Calculated properties

SnGe3O8 (Immm, No. 71), tin-on-germanium antisite (Sn_Ge), site 4f at 0.25 0.5 0, in the growth that favours it most
functional: r²SCAN with HSE06 band edges
formation energy with Fermi level in mid gap: 0.34 eV

Y2Si2O7 (P21/m, No. 11), zirconium atom occupying an yttrium lattice site (Zr_Y), in the growth that favours it most
functional: r²SCAN with HSE06 band edges
remark: further charges may be stable
formation energy with Fermi level in mid gap: 0.06 eV

4H-SnS2 (P63mc), O on S's site, site 2b at 1/3 2/3 0.38, in the growth that favours it most
functional: r²SCAN+rVV10 with HSE06 band edges
formation energy with Fermi level in mid gap: 0.71 eV

Bi3InTe6 (R3m), Bi vacancy, site 3a at 0 0 0.1, in the growth that favours it most
functional: r²SCAN+rVV10 with HSE06 band edges
remark: further charges may be stable
formation energy with Fermi level in mid gap: 1.15 eV